Calculated properties

[AM05] HfPbS3 (Pnma, No. 62) (remark: doubtful: it includes the strain energy of another functional's geometry): energy relative to the Pm-3m structure = -208.5 meV/atom